{"compound": "a-ZrO₂-La₂O₃ (molar ratio 94.7:5.3)", "method": "r²SCAN+rVV10", "remark": "a learned potential made the glass", "vibrational entropy at 300 K [k_B per atom]": 2.33, "zero-point energy [meV/atom]": 66.4}